Simulation summary

Crystal; Symmetry; Theory; Remark; Result
C15 LaRu2; Fd-3m; HSE06; -; total spin moment 1.75 μB per formula unit
Sc₃CoIn₂; P4/mmm; LDA; -; total magnetic moment 0.03 μB/formula unit
Sr₂CoOsO₆; I4/m; r2SCAN; other calculations of this phase find no net moment; total spin moment per formula unit 5.22 μB
La₃Ru₈B₆; Fmmm; PBEsol; -; magnetic moment 0.00 μB per formula unit
CuBe₂AlSe₄; I-42m; HSE06; -; net magnetic moment 0.00 μB/formula unit
CuSe; P4/nmm; r2SCAN; -; net magnetic moment per f.u. 0.00 Bohr magnetons
LiCdPS4; I-4; r²SCAN+rVV10; -; total magnetic moment per formula unit 0.00 μB
Fr₂CsCuF₆; Fm-3m; LDA; another spin order may be lower; net magnetic moment per f.u. 2.0 Bohr magnetons